Simulation summary

1. ZnSb2O3Cl2 (Pnma): r2SCAN+rVV10 energy above the convex hull 0.0 meV atom⁻¹, E$_{coh}$ per atom 3.78 eV/atom, calculated density 4.69 g/cc, ΔH$_{f}$ (incl. SOC) -1.461 eV/atom
2. Am(SO4)(OH) (P21/c): DFT (r2SCAN) energy above the convex hull 0.0 meV atom⁻¹, E$_{coh}$ per atom 4.80 eV/atom, calculated density 6.43 g/cc, ΔH$_{f}$ (incl. SOC) -2.091 eV/atom
3. Ag$_{2}$SiS$_{3}$ (Cmc2$_{1}$): DFT (r2SCAN) energy above the convex hull 12 meV atom⁻¹, E$_{coh}$ per atom 3.67 eV/atom, calculated density 4.42 g/cc; vs experiment: Ag2SiS3 (monoclinic, P21/c): density = 4.3988 g/cm³ (calculated from X-ray cell)
4. Ba$_{2}$ScCl$_{7}$ (P2$_{1}$): r2SCAN+rVV10 energy above the convex hull 8 meV atom⁻¹, E$_{coh}$ per atom 4.60 eV/atom, calculated density 3.43 g/cc